Computed values

According to PBEsol, WIr3Ni4 (I4/mmm) has a unit cell volume of 199.2 Å³ and a number of formula units Z of 2.
According to r2SCAN, Ni2O3 (R-3c) has a cell volume V (hexagonal axes, 30 atoms) of 275.1 Å³.
At the PET-OMat-S (machine-learned potential) level, trigonal BiV2F9 (P321, #150) (remark: doubtful: it relaxed to a cell whose proportions differ from the given one's by over 8%) shows a volume of the unit cell of 205.2 Å³, a number of atoms in the cell of 12 and a volume per atom of 17.10 Å³.
According to r2SCAN, orthorhombic Hf3VN4 (Imm2, #44) has a unit-cell volume of 173.6 Å³, a number of atoms in the cell of 16 and a volume per atom of 10.85 Å³.